First-principles data

crystal; symmetry; method; remark; result
NaRuO3; R-3c; SevenNet-l3i5 (machine-learned potential); not the ground state; "unit cell volume (hexagonal axes) 334.8 Å³; number of formula units Z 6"
Fe3Cu5; P4mm; DFT (PBEsol); -; "volume of the unit cell 90.63 Å³; number of atoms in the cell 8"
Sn3Ge2O10; P2_1/c; DFT (r2SCAN); -; "unit cell volume 323.7 Å³; number of formula units Z 2; volume per atom 10.79 Å³"
ScNiSn; Pnma; r2SCAN+rVV10; -; unit-cell volume (Z = 4) 213.5 Å³
Ba2C2Cl; C2/c; MACE-MPA-0 (machine-learned potential); -; "volume of the conventional unit cell 530.1 Å³; number of formula units Z 4"
PbSiBi2; R3m; DFT (LDA); -; unit-cell volume (hexagonal axes, Z = 3) 332.4 Å³
SrCa5O6; C2/m; HSE12+SOC; -; "unit cell volume (24 atoms) 342.9 Å³; volume per atom 14.29 Å³"
1T-nickel ditelluride; P-3m1; r2SCAN+rVV10; -; "unit cell volume 68.00 Å³; number of formula units Z 1"
Sc4In2O9; P-3c1; DFT (r2SCAN); -; "cell volume V 361.5 Å³; number of formula units Z 2"
Y5Te7; C2/m; r2SCAN+rVV10; -; "unit cell volume 764.4 Å³; number of formula units Z 2; volume per atom 31.85 Å³"
IrRh2Zn; I4/mmm; PET-OMAD-S (machine-learned potential); -; unit cell volume (Z = 2) 107.9 Å³
C8H18N2Te4; C2/m; rVV10; -; "unit cell volume (Z = 2) 859.1 Å³; volume per atom 13.42 Å³"